1. rubidium copper niobium telluride (RbCu2NbTe4) (No. 40): r²SCAN+rVV10 computed band gap E_g 1.1 eV
2. sodium fluoride (Na3F2) (No. 166): r²SCAN ρ 2.18 g/cc, decomposition energy (negative if stable) 69 meV/atom, cohesive energy of the solid 3.29 eV/atom, density of states at the Fermi level 0.08 per eV per atom